Calculated properties

When GeSi5 (Imm2) (external pressure of 6 GPa) is calculated with GFN1-xTB (tight binding), the calculated E_g^dir is 0.687 eV.
When Y2ZrCo9 (R-3m) is calculated with r2SCAN, the μ_0M is 0.81 T and the degree of spin polarisation at the Fermi energy is -59 %.
When holes in the valence band of Al14Ca11O32 (C2) is calculated with r2SCAN with spin–orbit coupling (remark: The holes are so heavy that they may hop rather than move in bands, which the calculation assumes), the S at carrier concentration 1e+18 cm⁻³ and T = 300 K is 724 μV K⁻¹, the S at carrier concentration 1e+19 cm⁻³ and T = 300 K is 526 μV K⁻¹, the S at carrier concentration 1e+20 cm⁻³ and T = 300 K is 326 μV K⁻¹ and the S at carrier concentration 1e+21 cm⁻³ and T = 300 K is 109 μV K⁻¹.
When N7Nd3Th4 (R3) is calculated with r2SCAN, from the optical spectrum, the ħω_p (Drude) is 4.80 eV.
When Cu3F4H2O2 (P2_1/c) (absolute temperature 300 K) is calculated with r2SCAN, the 100 × F_cubic/F_harmonic at classical thermal displacements is 21, the four-phonon share of heat-carrying phonon scattering in per cent is 11 and the percent of lattice heat conduction due to interband phonon tunneling is 15.
We ran r2SCAN on half-Heusler TiCoAs (F-43m) and found that its 4p orbital population per As atom (occupied states) is 3.9 and its centroid of the occupied As 4p PDOS (E_VBM = 0) is -3.79 eV.
When CrMn5Ti4 (P4/mmm) is calculated with r2SCAN, the average volume per atom is 13.9 Å3/atom.
We ran r2SCAN+rVV10 on CaNi5 (P6/mmm) and found that its mass per unit volume is 6.98 g cm⁻³, its formation energy with respect to competing phases is 7 meV atom⁻¹, its energy of cohesion is 4.52 eV/atom and its Fermi-level density of states is 0.86 per eV per atom. As measured, it has a density of 6.61 g/cm³ (CaCu5 type, calculated from lattice parameters).
When La3Ag3Ga2 (Cmcm) is calculated with r2SCAN, the V_zz at the Ga nucleus is 3.10 ×10²¹ V/m², the η_Q(Ga) is 0.89, the size of the Ga NMR quadrupolar coupling C_Q is 12.8 MHz and the frequency of the uppermost Ga NQR line is 7.20 MHz.
When ZrAuGa (F-43m) is calculated with r2SCAN, the energy above the convex hull is 31 meV atom⁻¹, the energy of cohesion is 4.63 eV/atom, the mass per unit volume is 9.67 g cm⁻³ and the ΔH_f (incl. SOC) is -0.692 eV/atom.
We ran r2SCAN on NiScTi (Pnma) and found that its V_zz at the Sc nucleus is -1.09 ×10²¹ V/m², its η_Q(Sc) is 0.26, its size of the Sc NMR quadrupolar coupling C_Q is 5.82 MHz, its frequency of the uppermost Sc NQR line is 1.24 MHz, its V_zz at the Ti nucleus is 2.51 ×10²¹ V/m² and its η_Q(Ti) is 0.25.
We ran r2SCAN on Co3CrO6 (R3) and found that its mass per unit volume is 6.17 g cm⁻³, its formation energy with respect to competing phases is 30 meV atom⁻¹ and its energy of cohesion is 5.03 eV/atom.
When CdMg2O4Zn (Pmn2_1) is calculated with r2SCAN, the mass per unit volume is 4.71 g cm⁻³, the formation energy with respect to competing phases is 78 meV atom⁻¹ and the energy of cohesion is 4.29 eV/atom.
When holes in LaAgOS (P4/nmm) is calculated with HSE06 with spin–orbit coupling, the peak thermoelectric power factor per relaxation time at 300 K is 9.5 ×10¹⁰ W/(m K² s), the peak thermoelectric power factor per relaxation time at 600 K is 23 ×10¹⁰ W/(m K² s) and the peak thermoelectric power factor per relaxation time at 900 K is 35 ×10¹⁰ W/(m K² s).
We ran r2SCAN on the (100) surface plane of TaTc (Pm-3m) and found that its surface energy γ is 3.39 J m-2.
When the (201) surface of Zr4N3 (C2/m) is calculated with r2SCAN, the surface energy γ is 1.92 J m-2.
When a calcium dopant on an yttrium site (Ca_{Y}) in Gd2S3-type O3Y2 (Pnma) (4c site (0.18, 0.25, 0.2)) is calculated with r2SCAN with HSE06 band edges, the number of unpaired electrons (q = +1) is 0.00, the number of unpaired electrons (q = 0) is 1 and the number of unpaired electrons (q = -1) is 0.00.
We ran PBEsol on Ag2SeSrTe (P3m1) and found that its elastic constant C11 is 79.15 GPa, its elastic constant C12 is 40.28 GPa, its elastic constant C13 is 36.82 GPa, its elastic constant C33 is 76.38 GPa and its elastic constant C44 is -1.33 GPa.
When the (102) surface plane of AlB2Fe5 (I4/mcm) is calculated with r2SCAN, the work function φ is 4.53 eV.
We ran PBEsol on Cd2Se2TeZn (I-4m2) and found that its a-axis lattice constant is 4.285 angstrom, its unit-cell edge length c is 18.29 angstrom, its mass per unit volume is 5.694 g cm⁻³ and its mean NN distance is 2.587 angstrom.
When CsLiO5Si2 (P2_1) is calculated with HSE06, the calculated band gap E_g is 6.65 eV.
We ran PBEsol+DMFT on Ta2V2GeSi (P4mm) and found that its largest paramagnetic-state d-shell local moment at long times is 0.110 μB, its largest instantaneous d-shell magnetic moment is 1.800 μB and its quasiparticle mass enhancement is 1.124.
We ran r2SCAN on BaGeMg3N4 (Cm) and found that its energy above the convex hull is 17 meV atom⁻¹, its energy of cohesion is 4.16 eV/atom and its mass per unit volume is 4.58 g cm⁻³.
We ran r2SCAN on Ba2EuAlO5 (P21) and found that its hole effective mass along the b axis is 2.2 m0, its hole eff. mass (12° from [10−1]) is 6.1 m0 and its hole eff. mass (10° from [101]) is 17 m0.